Crystal	Symmetry	Theory	Result
BaVNiSb₂	I-4m2, No. 119	PBEsol+DMFT	Sommerfeld parameter γ 64.05 mJ/(mol K²)
EuPtCd	Pnma, No. 62	r²SCAN	energy above the ground-state hull 0.0 meV atom⁻¹; atomization energy per atom 3.81 eV per atom; N(EF) 0.58 per eV per atom; bare Sommerfeld coefficient 4.08 mJ/(mol K²); ρ_calc 11.03 g/cc; ΔHf (incl. SOC) -0.810 eV per atom
Sr₂CdO₃	P-3m1, No. 164	GGA-PBEsol	entropy at 298.15 K 166.44 J/(mol K)
VAu	P4/mmm	PBEsol+DMFT	Sommerfeld parameter γ 12.298 mJ/(mol K²)
double perovskite Ba₂MgMoO₆	-	GGA-PBEsol	lowest q = 0 optical phonon frequency ν_opt (minus sign if imaginary) 117.5 cm-1; average linear thermal expansion coefficient at 300 K 10.70 ppm/K; heat-capacity-weighted average of the mode Grüneisen parameters at 300 K 1.703; Cp(300 K) 203.3 J/(mol K); entropy at 298.15 K 219.9 J/(mol K)
SrPd₂GeSi	P4/nmm, No. 129	r²SCAN	energy above the ground-state hull 24 meV atom⁻¹; atomization energy per atom 4.44 eV per atom; N(EF) 0.46 per eV per atom; bare Sommerfeld coefficient 5.40 mJ/(mol K²); ρ_calc 6.97 g/cc
La₂IrPt₃As₄	P-4m2, No. 115	r²SCAN	energy above the ground-state hull 135 meV atom⁻¹; atomization energy per atom 5.30 eV per atom; N(EF) 0.31 per eV per atom; bare Sommerfeld coefficient 7.2 mJ/(mol K²); ρ_calc 11.51 g/cc; ΔHf (incl. SOC) -0.935 eV per atom
Y₃Fe₈Al	R3m, No. 160	r²SCAN	energy above the ground-state hull 96 meV atom⁻¹; atomization energy per atom 4.44 eV per atom; N(EF) 0.65 per eV per atom; bare Sommerfeld coefficient 18.4 mJ/(mol K²); ρ_calc 6.46 g/cc